Calculated properties

## ZrO2 [Pbcn]
rigid-ion Morse (force field) results
unit cell volume (12 atoms): 151.6 Å³
volume per atom: 12.63 Å³

## Pd2SrAs2 [I4/mmm]
r²SCAN results
unit cell volume: 198.8 Å³
number of formula units Z: 2
volume per atom: 19.88 Å³